TlCuHgSe2 (I-4m2); r²SCAN+rVV10; net spin moment: 0.00 μ_B/atom
rock-salt ZrC (Fm-3m), +1.5% biaxial strain in the (001) plane; r2SCAN meta-GGA; energy relative to the unstrained structure: 9.257 meV/atom; average in-plane normal stress (+ tensile, − compressive): 7.298 GPa
PbS (Cmcm); r²SCAN, of the electrons alone, at long wavelengths; birefringence δ: 0.662; optical index n: 3.478; vs lab value: PbS (Fm-3m): refractive index 4.19 (at 6000 nm)
MoO3 (R3m); r²SCAN+D4; density: 4.23 g/cm³; vs lab value: MoO3 (molybdite, Pnma): density 4.72 g/cm³ (calculated from X-ray cell)
VCs3O3Se (R3c); r²SCAN+rVV10; density: 4.26 g/cm³; ΔE vs. competing phases: 26 meV/atom; cohesive energy of the solid: 4.49 eV/atom
TbVO4 (I41/amd); DFT (PBE); density: 5.50 g/cm³; ΔE vs. competing phases: -208 meV/atom
ReVCl6 (P312); HSE06 hybrid DFT; largest atom-resolved magnetic moment: 2.44 μ_B; μ_0M_s: 0.00 T; energetic preference for ferromagnetism over the lowest-lying alternative ordering: -22 meV per magnetic atom
LiC (Immm); GW (G0W0 from PBEsol); calculated lowest direct bandgap: 5.611 eV
ZrTa2Tc2Ru (Cmmm); r2SCAN meta-GGA; net spin moment: 0.00 μ_B/atom
RhOs2 (P63/mmc); r2SCAN meta-GGA; net spin moment: 0.00 μ_B/atom
TcLiNaO4 (Imma); r2SCAN meta-GGA; density: 3.82 g/cm³; ΔE vs. competing phases: 63 meV/atom; cohesive energy of the solid: 4.70 eV/atom
Au4CsSb2 (R-3m); r²SCAN+rVV10; heat of formation: -0.18 eV/atom